Calculated properties

CsSmSiS₄ (space group No. 19), Sm vacancy (V(Sm)) by r2SCAN+rVV10 with HSE06 band edges (remark: further charges may be stable; 4f levels left out) -> E(1+/2+) - E_VBM 0.25 eV, E_CBM - E(1+/2+) 3.57 eV, E(1-/1+) - E_VBM 1.05 eV, E_CBM - E(1-/1+) 2.77 eV, E(3-/1-) - E_VBM 2.17 eV, E_CBM - E(3-/1-) 1.65 eV
Cd2LuSbO6 (space group C2/m), on the lattice of Ca2LuSbO6 by PBE0 -> calculated minimum vertical band gap 3.690 eV, median optical transition energy 10.61 eV